{"compound": "RuNi2Cu", "space_group": "P-6m2, no. 187", "system": "(11-20) in-plane biaxial strain of +0.5%", "method": "PBEsol", "minimum optical phonon frequency ω_min at the Γ point (imaginary modes negative) [cm^-1]": 96.09}
{"compound": "PbO", "space_group": "I4/m, no. 87", "system": "shear strain of +1.2% between the [100] and [001] directions", "method": "rVV10", "minimum optical phonon frequency ω_min at the Γ point (imaginary modes negative) [cm^-1]": 26.67}
{"compound": "Ge3Sn2SiN8", "space_group": "Pm, no. 6", "method": "PET-MAD-S 1.6 (machine-learned potential)", "minimum optical phonon frequency ω_min at the Γ point (imaginary modes negative) [cm^-1]": 82.16}
{"compound": "Zr6PdIn", "space_group": "Pm-3, no. 200", "method": "HSE06", "minimum optical phonon frequency ω_min at the Γ point (imaginary modes negative) [cm^-1]": 96.30}
{"compound": "Ba4BiTe2Br", "space_group": "I4/mmm", "method": "PBEsol+D3", "minimum optical phonon frequency ω_min at the Γ point (imaginary modes negative) [cm^-1]": 35.65}
{"compound": "Al4SiC4", "space_group": "P63mc, no. 186", "system": "uniaxial strain ε = +0.75% along [11-20]", "method": "PBEsol", "minimum optical phonon frequency ω_min at the Γ point (imaginary modes negative) [cm^-1]": 80.45, "orientationally averaged electronic relative permittivity εr,∞": 7.961, "long-wavelength index of refraction (isotropic average)": 2.821}
{"compound": "CaGe", "space_group": "Cmcm, no. 63", "method": "PBEsol", "minimum optical phonon frequency ω_min at the Γ point (imaginary modes negative) [cm^-1]": 91.06}
{"compound": "LiYF4", "space_group": "P4/mmm", "method": "PET-MAD-S 1.6 (machine-learned potential)", "minimum optical phonon frequency ω_min at the Γ point (imaginary modes negative) [cm^-1]": -36.97}
{"compound": "GeB2ZrS3O3", "space_group": "P1, no. 1", "method": "HSE06", "minimum optical phonon frequency ω_min at the Γ point (imaginary modes negative) [cm^-1]": 67.99}
{"compound": "GePtS3Se", "space_group": "C2/m, no. 12", "method": "PET-OMAD-S (machine-learned potential)", "minimum optical phonon frequency ω_min at the Γ point (imaginary modes negative) [cm^-1]": 79.34, "mean phonon thermal conductivity κph at a temperature of 300 K [W/(m·K)]": 11.78, "isotropic average of the lattice thermal conductivity tensor at 300 K in the absence of isotopic disorder [W/(m·K)]": 12.05}
{"compound": "GaAl2As3", "space_group": "Immm, no. 71", "method": "GFN1-xTB (tight binding)", "minimum optical phonon frequency ω_min at the Γ point (imaginary modes negative) [cm^-1]": 90.00}
{"compound": "Al4GeHfO10", "space_group": "Amm2", "method": "HSE06", "minimum optical phonon frequency ω_min at the Γ point (imaginary modes negative) [cm^-1]": 97.16}
{"compound": "MgCaTe2", "space_group": "P4/mmm, no. 123", "method": "PBEsol", "minimum optical phonon frequency ω_min at the Γ point (imaginary modes negative) [cm^-1]": 40.69}
{"compound": "Ta2NbRh9", "space_group": "P-3m1, no. 164", "method": "r²SCAN", "minimum optical phonon frequency ω_min at the Γ point (imaginary modes negative) [cm^-1]": 97.65}
{"compound": "GeSnS2", "space_group": "C2/m, no. 12", "method": "PBEsol", "minimum optical phonon frequency ω_min at the Γ point (imaginary modes negative) [cm^-1]": -60.91}
{"compound": "TiAgAl5", "space_group": "P4/mmm, no. 123", "method": "PET-OMAD-S (machine-learned potential)", "remark": "doubtful: it relaxed to a cell whose proportions differ from the given one's by over 8%", "minimum optical phonon frequency ω_min at the Γ point (imaginary modes negative) [cm^-1]": 112.3}